First-principles data

According to r2SCAN+rVV10, As7 Rb4 Zn7 (#63) has an imaginary part of the interband dielectric function at 0.5 eV of 4.0, an imaginary part of the interband dielectric function at 0.75 eV of 1.3, an imaginary part of the interband dielectric function at 1 eV of 0.96, an imaginary part of the interband dielectric function at 1.25 eV of 0.72, an imaginary part of the interband dielectric function at 1.5 eV of 0.81 and an imaginary part of the interband dielectric function at 2 eV of 3.4.
At the r²SCAN level, Pt2 Ta1 Zn1 (#123) shows an imaginary part of the interband dielectric function at 3 eV of 15 and an imaginary part of the interband dielectric function at 5 eV of 10.